{"formula": "hexagonal YCo4B (yttrium cobalt boride)", "sg": "P6/mmm", "xc": "r2SCAN", "conventional cell volume (12 atoms) [Å³]": 147.7, "volume per atom [Å³]": 12.31}
{"formula": "trigonal Pb4Si3C", "sg": "P3m1", "xc": "PBEsol", "unit-cell volume [Å³]": 213.6, "number of atoms in the cell": 8}
{"formula": "rhombohedral bismuth oxyfluoride", "sg": "R-3m", "xc": "r2SCAN", "conventional cell volume (hexagonal axes, 18 atoms) [Å³]": 278.6}
{"formula": "cubic RuIr intermetallic", "sg": "Pm-3m", "xc": "PBE", "unit-cell volume (2 atoms) [Å³]": 29.44, "volume per atom [Å³]": 14.72}
{"formula": "Hf2FePtSb2", "sg": "I-42d", "xc": "PET-OMat-S (machine-learned potential)", "unit-cell volume [Å³]": 483.3, "number of atoms in the cell": 24, "volume per atom [Å³]": 20.14}
{"formula": "cubic tricobalt tetroxide", "sg": "Fd-3m", "xc": "PBE+U", "unit cell volume (56 atoms) [Å³]": 543.8}
{"formula": "R8 silicon", "sg": "R-3", "xc": "GFN1-xTB (tight binding)", "conventional cell volume (hexagonal axes) [Å³]": 477.3, "number of atoms in the cell": 24, "volume per atom [Å³]": 19.89}
{"formula": "cubic LaMg3 intermetallic", "sg": "Fm-3m", "xc": "PBEsol", "cell volume V [Å³]": 410.1, "number of atoms in the cell": 16, "volume per atom [Å³]": 25.63}
{"formula": "antifluorite beryllium carbide", "xc": "PBE", "unit-cell volume [Å³]": 82.07, "number of atoms in the cell": 12}
{"formula": "TiZr2N", "sg": "Immm", "xc": "r2SCAN", "unit cell volume (8 atoms) [Å³]": 135.3}
{"formula": "TiCO4", "sg": "P63mc", "xc": "MACE-MPA-0+D3(BJ) (machine-learned potential)", "unit cell volume [Å³]": 195.9, "number of formula units Z": 2}
{"formula": "RuRh2Al3", "sg": "P4/mmm", "xc": "MS1", "unit cell volume [Å³]": 79.20, "number of formula units Z": 1}